1. beta-cristobalite SiO₂ (space group #122), +1.5% biaxial strain in the (001) plane: PBE+D3(BJ) strain energy 0.861 meV/atom, mean in-plane stress (negative in compression) 0.559 GPa
2. cubic Rb₂Se, -1.2% biaxial strain in the (001) plane: DFT (r2SCAN) strain energy 1.140 meV/atom, mean in-plane stress (negative in compression) -0.339 GPa
3. rock-salt NaCl (space group Fm-3m), +1.6% uniaxial strain along [110]: DFT (PBEsol) strain energy 0.429 meV/atom, uniaxial stress σ (positive in tension) 0.547 GPa
4. HfZrTiSiO₈ (space group #3), -1% biaxial strain in the (100) plane: DFT (r2SCAN) strain energy 1.952 meV/atom, mean in-plane stress (negative in compression) -2.416 GPa
5. zinc-blende ZnS, +2.4% biaxial strain in the (001) plane, other dimensions held: DFT (PBEsol) strain energy 9.196 meV/atom
6. ordered ZnS₀.₅Te₀.₅ (space group #160), +1.5% biaxial strain in the (0001) plane: MACE-MPA-0+D3(BJ) (machine-learned potential) strain energy 3.586 meV/atom, mean in-plane stress (negative in compression) 1.592 GPa
7. rock-salt TiC, -1.5% uniaxial strain along [111]: MEAM (force field) strain energy 2.531 meV/atom, uniaxial stress σ (positive in tension) -4.998 GPa
8. ZrTe (space group #187), -2.4% uniaxial strain along [0001]: PET-OMAD-S (machine-learned potential) strain energy 6.062 meV/atom, uniaxial stress σ (positive in tension) -3.438 GPa
9. BN (space group #187), +1.5% biaxial strain in the (0001) plane: GFN1-xTB (tight binding) strain energy 13.38 meV/atom, mean in-plane stress (negative in compression) 14.91 GPa
10. B2 MgAg (space group #221), +4.5% biaxial strain in the (001) plane, other dimensions held: PET-MAD-S 1.6 (machine-learned potential) strain energy 28.13 meV/atom, mean in-plane stress (negative in compression) 5.090 GPa
11. In2AlN3 (space group I-4m2), +2.4% uniaxial strain along [001]: DFT (PBEsol) strain energy 2.576 meV/atom, uniaxial stress σ (positive in tension) 2.670 GPa
12. tetragonal YC2 (space group I4/mmm), -2% uniaxial strain along [001]: PET-OMat-S (machine-learned potential) strain energy 8.029 meV/atom, uniaxial stress σ (positive in tension) -9.840 GPa